First-principles data

- CsTi₄Ru₄Os₆Al₄As₂ in I4/mmm, tetragonal: r2SCAN unit cell volume 706.0 Å³, number of formula units Z 2
- BiScSb₂Te₆ in R3m, rhombohedral: rev-vdW-DF2 volume of the conventional unit cell (hexagonal axes) 974.2 Å³, number of formula units Z 3, volume per atom 32.47 Å³
- Ba₂Sc₃Rh₉ in P4/mmm, tetragonal: r2SCAN volume of the conventional unit cell (Z = 1) 278.2 Å³, volume per atom 19.87 Å³
- ZrCrN₂ in P4/mmm, tetragonal: MACE-MPA-0 (machine-learned potential) volume of the unit cell 42.94 Å³, number of formula units Z 1